Calculated properties

* InAlPAs in Cm: r²SCAN unit cell volume 386.3 Å³, number of formula units Z 4
* titanium monoselenide in Pnma: GGA-PBEsol cell volume (8 atoms) 134.8 Å³
* ordered Ta1.5Nb2.5Pt in Amm2: DFT-LDA cell volume (20 atoms) 332.9 Å³
* Cu2HgSiSSe3 in Cm: HSE03 unit cell volume 351.5 Å³, number of atoms in the cell 16
* La8Y2Sb2SeS3 in C2/m: HSE cell volume 973.9 Å³, number of formula units Z 2, volume per atom 30.43 Å³
* ScAs3Te6 in R3m: PET-OMAD-S+D3(BJ) (machine-learned potential) conventional cell volume (hexagonal axes) 774.9 Å³, number of atoms in the cell 30, volume per atom 25.83 Å³
* CuZn2GaTe4 in I-42m: r²SCAN unit-cell volume (16 atoms) 446.9 Å³
* Bi2AuTe5 in R-3m: r²SCAN+rVV10 volume of the conventional unit cell (hexagonal axes, 24 atoms) 733.9 Å³